When Y4BiTe3 [I4/mmm] is calculated with r2SCAN+rVV10, the unit cell volume is 471.4 Å³ and the number of atoms in the cell is 16.
We ran r²SCAN on AgF2H [R-3m, #166] and found that its unit cell volume (hexagonal axes) is 166.7 Å³ and its number of atoms in the cell is 12.
We ran MACE-MPA-0 (machine-learned potential) on In2GeTe [I-42d] and found that its unit-cell volume (Z = 4) is 538.8 Å³ and its volume per atom is 33.67 Å³.
We ran r2SCAN+rVV10 on CuPtTe4 [P2/m, #10] and found that its cell volume V (6 atoms) is 145.6 Å³.
We ran r²SCAN on ZrWO4 [Pmn2_1, #31] and found that its unit cell volume is 431.6 Å³, its number of formula units Z is 6 and its volume per atom is 11.99 Å³.
We ran HSE on K3CrH6 [Fm-3m] and found that its unit-cell volume is 617.0 Å³ and its number of formula units Z is 4.
We ran LDA on LaY [P4/mmm, #123] and found that its cell volume (Z = 1) is 62.29 Å³.
We ran r²SCAN on Fe2Se3 [Pmmn, #59] and found that its unit cell volume (Z = 2) is 251.3 Å³.
We ran r²SCAN on CoNi2 [P2_1/m, #11] and found that its unit cell volume is 63.36 Å³, its number of atoms in the cell is 6 and its volume per atom is 10.56 Å³.
We ran LDA on InScSeTe2 [R3m, #160] and found that its unit cell volume (hexagonal axes) is 408.8 Å³ and its number of formula units Z is 3.
We ran PET-MAD-S 1.6 (machine-learned potential) on KMgAs [P4/nmm, #129] and found that its cell volume V (Z = 2) is 160.5 Å³.
We ran r2SCAN+rVV10 on C17Fe5PtO16 [P-1, #2] and found that its unit cell volume is 1094 Å³, its number of formula units Z is 2 and its volume per atom is 14.02 Å³.
When NiFe [Pm-3m, #221] is calculated with GGA-PBE, the unit-cell volume is 23.20 Å³, the number of atoms in the cell is 2 and the volume per atom is 11.60 Å³.
When YbPd2Pb2 [I4/mmm, #139] is calculated with GGA-PBEsol, the unit-cell volume (Z = 2) is 242.2 Å³ and the volume per atom is 24.22 Å³.
When zinc-blende ZnS [F-43m] is calculated with PET-MAD-S 1.6 (machine-learned potential), the unit cell volume is 156.6 Å³ and the number of atoms in the cell is 8.
When Sc2InAlN4 [P4/mmm] is calculated with r2SCAN+D3(BJ)-ATM, the volume of the conventional unit cell is 87.97 Å³, the number of atoms in the cell is 8 and the volume per atom is 11.00 Å³.
When Hf2ZrTiO8 [C222, #21] is calculated with MACE-MPA-0 (machine-learned potential), the conventional cell volume (24 atoms) is 331.4 Å³ and the volume per atom is 13.81 Å³.
When SnB3O6 [P2_1/c, #14] is calculated with r²SCAN, the unit cell volume is 535.6 Å³ and the number of formula units Z is 4.
When zincblende MgSe is calculated with HSE, the unit cell volume (Z = 4) is 210.2 Å³ and the volume per atom is 26.27 Å³.
We ran r²SCAN on Ra3PaO6 [R-3, #148] and found that its cell volume V (hexagonal axes, 60 atoms) is 1322 Å³.
When rock-salt HfN [Fm-3m] is calculated with revTPSS, the cell volume V (8 atoms) is 91.82 Å³.
When MnBr [C2/m, #12] is calculated with r2SCAN+U+rVV10, the cell volume V is 204.6 Å³ and the number of formula units Z is 4.
We ran r2SCAN+rVV10 on Ta3Te4 [P6_3/m, #176] and found that its conventional cell volume (Z = 2) is 360.5 Å³ and its volume per atom is 25.75 Å³.
We ran r²SCAN on SiSb2O7 [P6_3/m, #176] and found that its unit cell volume (Z = 2) is 290.5 Å³ and its volume per atom is 14.53 Å³.